With r²SCAN+rVV10, we obtain for Cs1 Cu1 Se3 Zr1 (space group Cmcm) a number of electrons in occupied 5p states per Cs atom of 6.0, an occupied Cs 5p band center relative to the valence band maximum of -9.02 eV, a number of electrons in occupied 3d states per Cu atom of 9.7, an occupied Cu 3d band center relative to the valence band maximum of -2.50 eV, a number of electrons in occupied 4d states per Zr atom of 2.7 and a number of electrons in occupied 4p states per Se atom of 4.8.
With r²SCAN, we obtain for Pd5 Pt1 Sc2 (space group Pbam) a volume-normalised absorption cross-section of a small spherical particle in water over 400–700 nm of 8.0 μm²/μm³ and a volume-normalised absorption cross-section of a small spherical particle in water over 700–1350 nm of 5.6 μm²/μm³.
With r²SCAN, we obtain for a (010) slab of Bi2 Ca1 O4 (space group Fdd2) (slab thickness = 6.0 Å) a CBM depth below vacuum of 2.63 eV.
Calculations on LiSbF6 (space group Fm-3m) with GGA-PBEsol yield an average volume per atom of 15.1 Å³ per atom.
Calculations on Cu1 Fe1 O5 P1 (space group Pnma) with r²SCAN+U yield an average Bader charge of Cu of 1.25 e, an average Bader charge of Fe of 1.99 e, an average Bader charge of P of 3.90 e and an average Bader charge of O of -1.43 e.
With r²SCAN with spin–orbit coupling, we obtain for electron carriers in Ba1 O3 Sr2 (space group P-3m1) a S at carrier concentration 1e+18 cm⁻³ and T = 600 K of -616 uV/K, a S at carrier concentration 1e+19 cm⁻³ and T = 600 K of -418 uV/K, a S at carrier concentration 1e+20 cm⁻³ and T = 600 K of -226 uV/K and a S at carrier concentration 1e+21 cm⁻³ and T = 600 K of -74 uV/K.
Calculations on Au1 Sb2 (space group Pa-3) (wavelength: 633, thickness: 10) with r²SCAN yield a lowest of the three principal plasma energies of 4.87 eV, an ωp,mid/ωp,max (principal values) of 1, a R(633 nm) of 63 %, a plasmonic FOM (−Re ε/Im ε) at 633 nm of 0.11, a L* colour parameter of 83 and an a* (CIE 1976 L*a*b*) of 1.
Calculations on Ag1 La2 N1 Ru1 (space group P4/mmm) with r²SCAN yield a K0 of 102 GPa.